Crystal & Space group & Theory & Remark & Result \\
\hline
rhombohedral Nb2Ta3TiN6 & R32 & HSE06 & - & unit cell volume (hexagonal axes, Z = 3) 370.4 Å³ \\
rock-salt baria & Fm-3m & PBEsol & - & unit cell volume 167.4 Å³; number of atoms in the cell 8; volume per atom 20.93 Å³ \\
tetragonal Sc2LaS4Br & P4/mmm & PBE & - & unit cell volume (8 atoms) 237.8 Å³ \\
rhombohedral W3Zr2N5 & R-3m & PET-OMat-S (machine-learned potential) & - & unit cell volume (hexagonal axes) 329.7 Å³; number of formula units Z 3 \\
trigonal KAsS2 & P-3m1 & PET-OMAD-S+D3(BJ) (machine-learned potential) & - & unit cell volume 86.90 Å³; number of formula units Z 1; volume per atom 21.73 Å³ \\
orthorhombic Zn3Ba2Si & Fmmm & r2SCAN & - & unit cell volume (Z = 8) 1329 Å³; volume per atom 27.69 Å³ \\
Ag2CdPbS2Se2 & Fmm2 & PBEsol & - & unit cell volume 836.7 Å³; number of atoms in the cell 32 \\
tetragonal LiTiHf & P4/nmm & HSE06 & - & unit cell volume (6 atoms) 122.6 Å³; volume per atom 20.44 Å³ \\
monoclinic silver chromium dioxide (AgCrO2) & C2/m & SevenNet-l3i5 (machine-learned potential) & doubtful & unit cell volume (Z = 2) 101.2 Å³; volume per atom 12.65 Å³ \\
RuPtAgTa & F-43m & AM05 & - & unit cell volume 246.8 Å³; number of atoms in the cell 16 \\
rhombohedral RaNa4P2 & R-3m & PET-MAD-S 1.6+D3(BJ) (machine-learned potential) & - & unit cell volume (hexagonal axes, 21 atoms) 538.0 Å³ \\
orthorhombic Sn4Mg2S5Se & Pmm2 & HSE06 & - & unit cell volume (12 atoms) 276.2 Å³ \\
tetragonal Ga2AgPd & P4/mmm & mBEEF & - & unit cell volume 61.77 Å³; number of atoms in the cell 4 \\
PdCu3 & R-3m & r2SCAN & - & unit cell volume (hexagonal axes, Z = 3) 148.6 Å³ \\
antiperovskite AlSc3C & Pm-3m & r2SCAN & - & unit cell volume 91.25 Å³; number of formula units Z 1 \\
tetragonal BiGaCu2Se4 & I-4 & PBEsol & - & unit cell volume 388.1 Å³; number of formula units Z 2 \\